DFT results

compound & space group & theory & result \\
\hline
4H-AlN & - & r2SCAN & volume of the conventional unit cell 83.36 Å³; number of formula units Z 4 \\
fluorite SiO2 & - & PET-OMat-S (machine-learned potential) & volume of the conventional unit cell (12 atoms) 96.41 Å³; volume per atom 8.034 Å³ \\
Sr2RhZn & P2_1/m & PBEsol & volume of the conventional unit cell 217.2 Å³; number of atoms in the cell 8; volume per atom 27.15 Å³ \\
Ag2MgGeS4 & Pc & HSE06 & volume of the conventional unit cell (Z = 2) 362.4 Å³ \\
Li2Pd3SN8 & R-3m & PBE & volume of the conventional unit cell (hexagonal axes, 42 atoms) 456.0 Å³ \\
GaSnBi2 & Fm-3m & r2SCAN & volume of the conventional unit cell (Z = 4) 438.8 Å³; volume per atom 27.43 Å³ \\
Li2HgMnCl6 & R3 & r²SCAN+U & volume of the conventional unit cell (hexagonal axes, Z = 3) 640.2 Å³; volume per atom 21.34 Å³ \\
Sr4O2TeSe & Amm2 & GAM & volume of the conventional unit cell 455.7 Å³; number of atoms in the cell 16 \\
GaAlP2 & R3m & MACE-MPA-0 (machine-learned potential) & volume of the conventional unit cell (hexagonal axes, 12 atoms) 250.0 Å³ \\
KIn3F4 & Pm & r2SCAN & volume of the conventional unit cell (Z = 1) 161.4 Å³ \\
Sr3AgHBrF3 & Imm2 & r2SCAN & volume of the conventional unit cell (Z = 2) 373.7 Å³ \\
C12H18Cl2N2O2 & P-1 & r²SCAN+rVV10 & volume of the conventional unit cell (36 atoms) 335.2 Å³ \\
Li5FeN2 & P6/mmm & r2SCAN & volume of the conventional unit cell 87.92 Å³; number of formula units Z 1 \\
YLu5Ru4Ni2 & I4/mmm & BEEF-vdW & volume of the conventional unit cell 452.7 Å³; number of atoms in the cell 24; volume per atom 18.86 Å³ \\
MgLu2SiO6 & I4/m & r2SCAN & volume of the conventional unit cell 198.3 Å³; number of atoms in the cell 20; volume per atom 9.915 Å³ \\
Cd5HgSe6 & P3m1 & Stillinger-Weber (force field) & volume of the conventional unit cell 333.1 Å³; number of atoms in the cell 12; volume per atom 27.76 Å³ \\